Sr9Nb7O24 (space group R-3, no. 148), double counting: following, bands: pbesol, kelvin: 600 by PBEsol+DMFT at 600 K -> spectral weight on magnetic ions normalised to the total at the poorer edge of the DMFT energy gap, assigned 0 if there is no gap or a broad band sets it 0.00 %
FeNi8 (space group I4/mmm) by PBEsol+DMFT at 600 K with a fixed double counting -> spectral weight on magnetic ions normalised to the total at the poorer edge of the DMFT energy gap, assigned 0 if there is no gap or a broad band sets it 0.00 %, site-averaged persistent magnetic moment μ_Fe in DMFT 2.53 μB